Formula & Symmetry & Method & Result \\
\hline
SrThI6 & R-3 & r2SCAN meta-GGA & cell volume (hexagonal axes, 24 atoms) 1145 Å³ \\
monoclinic ordered SnS0.25Se1.75 & C2 & r2SCAN meta-GGA & cell volume (24 atoms) 770.2 Å³ \\
GaAlPSb & R3m & SevenNet-l3i5 (machine-learned potential) & cell volume (hexagonal axes, 12 atoms) 304.6 Å³ \\
hexagonal SrZnSi & P63/mmc & DFT (PBEsol) & cell volume (6 atoms) 138.6 Å³; volume per atom 23.11 Å³ \\
orthorhombic Pb3STe2 & Immm & DFT (PBEsol) & cell volume (12 atoms) 369.4 Å³ \\
tetragonal Sc3Pd2Zn & P4/mmm & TM & cell volume (Z = 1) 107.1 Å³ \\
rhombohedral In6BP4As3 & R3m & PET-OMat-S (machine-learned potential) & cell volume (hexagonal axes) 1075 Å³; number of atoms in the cell 42 \\
cubic TlCl & Fm-3m & PET-OMat-S (machine-learned potential) & cell volume (8 atoms) 277.6 Å³ \\
rhombohedral KGa(CO3)2 & R-3 & r2SCAN meta-GGA & cell volume (hexagonal axes, Z = 3) 356.1 Å³ \\
monoclinic ordered Ge1.5Si1.5N4 & Pm & DFT-LDA & cell volume 154.7 Å³; number of atoms in the cell 14 \\
monoclinic Ag2CdGeS4 & Pc & r2SCAN meta-GGA & cell volume 369.0 Å³; number of atoms in the cell 16 \\
FeB-type HfSi & Pnma & HSE06+D3 & cell volume (Z = 4) 130.4 Å³; volume per atom 16.30 Å³ \\
WOBr3 & Immm & r2SCAN+D4 & cell volume (Z = 4) 514.8 Å³ \\
hexagonal Ta3N & P-6m2 & r2SCAN meta-GGA & cell volume 58.98 Å³; number of formula units Z 1 \\
monoclinic HgGa2S2 & C2/m & r2SCAN+rVV10 & cell volume 227.2 Å³; number of formula units Z 2 \\
cubic TaRuNi4 & F-43m & MS-B86bl & cell volume (24 atoms) 285.9 Å³; volume per atom 11.91 Å³ \\